Calculated properties

We ran r2SCAN with HSE06 band edges on Si_N in triclinic Hf2ON2 (P1) (Wyck. 1a, frac. coords. 0.98 0.2 0.92) (remark: further charges may be stable) and found that its 0–0 transition energy for hole capture starting from charge state -1 is 2.17 eV, its reorganisation energy λ for hole capture by a centre of charge -1 is 0.74 eV, its mean phonon energy of the q → q + 1 hole-capture transition with q = -1 is 54 meV, its lower-bound Huang-Rhys factor for capture of a hole by the defect with charge -1 is 13.7, its classical barrier ΔEb for non-radiative hole capture in the -1 charge state is 0.69 eV and its emission maximum assuming radiative hole capture by a center of charge -1 is 1.43 eV.
When Ba2MnSe3 (Pnma) is calculated with r2SCAN, the absorption length at 30.4 nm (TDDFT) is 72.9 nm, the absorption length at 58.4 nm (TDDFT) is 8.9 nm, the R(30.4 nm) from TDDFT is 0.36 % and the R(58.4 nm) from TDDFT is 10.0 %.
We ran r2SCAN+rVV10 on tetragonal Tl2KFrCl8 (I-4) and found that its E_above_hull is 40 meV/atom, its crystallographic density Dx is 3.98 g/cm3 and its SOC-corrected formation energy is -1.397 eV atom⁻¹.
When glassy In0.5Sn0.29Al0.21O1.65 is calculated with r2SCAN+rVV10 (remark: a learned potential made the glass), the high-frequency dielectric constant ε∞ is 4.09 and the total static dielectric constant is 14.3.
We ran r2SCAN on orthorhombic TaGaYBaN3 (Cmcm) and found that its net magnetization is 0.00 μB/atom.
We ran r2SCAN+rVV10 on monoclinic AgBaAsSe3 (C2/m) and found that its electric field gradient Vzz at As is -16.5 ×10²¹ V/m², its ηQ(As) is 0.09, its As quadrupolar coupling magnitude is 124 MHz and its As NQR frequency ν_NQR (highest line) is 62.1 MHz.
We ran r2SCAN on Sc3HfSi8 (Pmm2) and found that its scandium 3d occupation number per atom is 2.1, its centre of gravity of the occupied Sc 3d states with respect to the Fermi energy is -2.09 eV, its hafnium 5d occupation number per atom is 3.4, its centre of gravity of the occupied Hf 5d states with respect to the Fermi energy is -2.92 eV, its silicon 3p occupation number per atom is 2.8 and its centre of gravity of the occupied Si 3p states with respect to the Fermi energy is -3.43 eV.
We ran DD-RSH-CAM on N on Se's site in BaYCuSe3 (Cmcm) (site 4c at 0 0.93 0.25) (remark: further charges may be stable) and found that its acceptor level (−/0) above Ev is 0.64 eV and its acceptor level (−/0) below Ec is 1.52 eV.
When rock-salt PbSe (Fm-3m) (-3.6% strain along [111], no Poisson relaxation) is calculated with PBEsol, the minimum optical phonon frequency ω_min at the Γ point (imaginary modes negative) is 64.81 1/cm.
When C10H10Cl2N2 (C2/c) is calculated with r2SCAN+rVV10 shifted to the HSE06 gap, the refractive index (589 nm, nearly ⊥ ab plane) is 1.67, the index of refraction at 589 nm along a principal axis tilted 5° from a is 2.05 and the refractive index at 589 nm for light polarized along b is 2.12.
When rhombohedral PbNa3K3I8 (R-3m) is calculated with r2SCAN+rVV10, the electric field gradient Vzz at K is -0.58 ×10²¹ V/m², the ηQ(K) is 0.36, the K quadrupolar coupling magnitude is 0.841 MHz, the K NQR frequency ν_NQR (highest line) is 0.429 MHz, the electric field gradient Vzz at Na is 0.053 ×10²¹ V/m² and the ηQ(Na) is 0.53.
We ran r2SCAN on tetragonal Ga2Au5Ca2 (P4/mmm) and found that its interband ε2 at 0.5 eV is 73, its interband ε2 at 0.75 eV is 61, its interband ε2 at 1 eV is 34, its interband ε2 at 1.25 eV is 27, its interband ε2 at 1.5 eV is 21 and its interband ε2 at 2 eV is 13.
When Mo_i in 2H-WSe2 is calculated with HSE06 (remark: further charges may be stable), the mean phonon energy of the q → q + 1 hole-capture transition with q = +1 is 20 meV.
When P on S's site in Ag2CdGeS4 (Pna21) is calculated with r2SCAN, against HSE06's band edges, the donor ionization energy is 1.74 eV, the trap depth of the deepest defect level, relative to the nearest band edge is 0.97 eV and the dopant acceptor ionisation energy from the valence-band edge is 1.04 eV.
When the (20-1) facet of monoclinic MgK4S3 (C2/m) is calculated with r2SCAN, the surface energy per unit area is 0.22 J/m².
When hexagonal Zn9Pd2Ca (P6/mmm) is calculated with r2SCAN, the palladium 4d occupation number per atom is 9.6, the centre of gravity of the occupied Pd 4d states with respect to the Fermi energy is -3.47 eV, the zinc 3d occupation number per atom is 10 and the centre of gravity of the occupied Zn 3d states with respect to the Fermi energy is -7.44 eV.
We ran r2SCAN on tetragonal Ir3ScLa2Ge4 (P-4m2) and found that its theoretical band gap in the presence of spin-orbit coupling is 0.00 eV.
When Sn2P2Se6 (P21/c) is calculated with B3LYP (remark: it relaxed far from the starting structure), the theoretical energy gap is 2.80 eV. In experiments on it, the band gap is 1.73 eV (single crystal).
We ran HSE06 on orthorhombic Cu2GeS3 (Imm2) (-2.25% uniaxial deformation along [010]) (remark: without LO-TO splitting) and found that its maximum zone-center phonon frequency (no LO-TO splitting) is 432 1/cm.
When Ba6SbP3 (P21/m) (at 600 K) is calculated with r2SCAN+rVV10, the 3rd-order/2nd-order force ratio in percent for thermal displacements with classical statistics is 29, the 4ph percentage of the scattering rate of heat-carrying modes is 10 and the percentage contribution of tunneling to thermal conductivity is 33.
When cubic Mn2VAs (Fm-3m) is calculated with r2SCAN, the cell volume per atom is 14.3 Å³ per atom.
We ran r2SCAN on the (110) facet of tetragonal IrNiO4 (I41md) (2 O termination above NiIr) and found that its E_vac − EF is 6.54 eV.
We ran PBEsol on the (11-20) facet of hexagonal NiHfP (P63/mmc) (3.7 Å thick) and found that its theoretical energy gap is 0.00 eV.
We ran PBEsol on the (110) facet of tetragonal GaGe2Bi (I-42d) (6.4 Å thick) and found that its theoretical energy gap is 0.00 eV.
When N_O in cuprite (Cu2O) is calculated with HSE06, the total spin moment for q = +1 is 2 μB, the total spin moment for q = 0 is 1 μB and the total spin moment for q = -1 is 0 μB.
We ran r2SCAN on orthorhombic Co2Si (Pbcm) and found that its free-carrier plasma frequency is 1.74 eV, its rms band velocity at the Fermi level is 1.71 ×10⁵ m/s, its product of resistivity and mean free path is 29.7 ×10⁻¹⁶ Ω m², its lowest plasma frequency ωp is 1.45 eV, its maximum plasma energy ħω_p is 1.97 eV and its ρλ product along the best axis is 23.7 ×10⁻¹⁶ Ω m².
We ran r2SCAN on RbCoRhS3 (P21/m) and found that its cell volume per atom is 21.4 Å³ per atom.
When PrRu2Ge2 (I4/mmm) is calculated with r2SCAN, the phonon energy at 50% accumulation of the 77 K electrical resistivity is 12 meV.
When K2PdS8O26 (P-1) is calculated with r2SCAN, the average QTAIM charge of K is 0.93 e, the average QTAIM charge of Pd is 1.08 e, the average QTAIM charge of S is 3.90 e and the average QTAIM charge of O is -1.31 e.
When CsRuIO6 (P312) is calculated with r2SCAN, the E_above_hull is 35 meV/atom, the cohesive energy is 3.74 eV atom⁻¹, the crystallographic density Dx is 4.73 g/cm3 and the SOC-corrected formation energy is -0.925 eV atom⁻¹.
We ran HSE06 on triclinic Ga2Al2SrS7 (P-1) and found that its cell volume per atom is 24.6 Å³ per atom.
We ran r2SCAN on orthorhombic Al3Ir2Ca (Cmcm) and found that its density of states at the Fermi level with spin-orbit coupling is 0.41 per eV per atom and its E_coh (SOC) is 5.08 eV atom⁻¹.